{"formula": "CsNaAg2Se2", "sg": "P-3m1", "xc": "LMBJ", "hole eff. mass (directional harmonic avg.) [m₀]": 0.357}